Formula & Symmetry & Functional & Remark & Result \\
\hline
Th2FeSe5 & C2/c, monoclinic & r2SCAN & - & maximum phonon frequency 219 cm-1; highest longitudinal-optic mode frequency at the Brillouin zone centre 219 cm-1; first moment of the normalized phonon density of states 124 cm-1; Debye temperature from the mean phonon frequency 238 K; largest frequency gap in the phonon band structure 0 cm-1; zero-point energy (ZPE) 23.1 meV per atom \\
V5Te4 & C2/m, monoclinic & r2SCAN & may be too low, without LO-TO splitting & maximum phonon frequency 284 cm-1 \\